Simulation summary

When Co2AlSi2 in #164 is calculated with PBEsol, the unit-cell volume is 60.19 Å³ and the number of formula units Z is 1.

We ran r2SCAN on BaTiSe3 (barium titanium selenide) in #38 and found that its unit-cell volume is 265.6 Å³ and its number of atoms in the cell is 10.

We ran r2SCAN on KEuO2 in #166 and found that its unit-cell volume (hexagonal axes) is 202.3 Å³, its number of formula units Z is 3 and its volume per atom is 16.86 Å³.

We ran r2SCAN on NaH (sodium hydride) in #216 and found that its unit-cell volume (8 atoms) is 139.9 Å³.

We ran LDA on Sb2AsS2 in #12 and found that its unit-cell volume is 457.6 Å³ and its number of atoms in the cell is 20.

When Li2O2 (lithium peroxide) in #12 is calculated with r2SCAN, the unit-cell volume is 70.24 Å³ and the number of atoms in the cell is 8.

We ran PET-OMAD-S (machine-learned potential) on InGaPSb in #25 and found that its unit-cell volume is 107.1 Å³ and its number of formula units Z is 1.

We ran r2SCAN on Pu2Pt4GaSi3 in #115 and found that its unit-cell volume is 177.9 Å³ and its number of formula units Z is 1.

We ran r2SCAN on ScAgCuAl in #216 and found that its unit-cell volume is 259.6 Å³, its number of formula units Z is 4 and its volume per atom is 16.23 Å³.

When Ni6TiSi4 in #187 is calculated with MACE-MPA-0 (machine-learned potential), the unit-cell volume is 132.2 Å³ and the number of atoms in the cell is 11.

We ran HSE06 on Rb3Bi in #194 and found that its unit-cell volume is 418.0 Å³ and its number of formula units Z is 2.

When InGaSe2 in #25 is calculated with r2SCAN+D3(BJ), the unit-cell volume is 435.2 Å³, the number of formula units Z is 4 and the volume per atom is 27.20 Å³.

We ran EAM (force field) on Fe3Pt2PdNi6 in #25 and found that its unit-cell volume (Z = 1) is 141.4 Å³.

When ScAg5 in #189 is calculated with PBEsol, the unit-cell volume (6 atoms) is 103.5 Å³.

When RaSrSb in #139 is calculated with r2SCAN+rVV10, the unit-cell volume is 506.4 Å³, the number of atoms in the cell is 12 and the volume per atom is 42.20 Å³.

When YAg3P2S8 in C2/c is calculated with r2SCAN, the unit-cell volume is 1248 Å³ and the number of atoms in the cell is 56.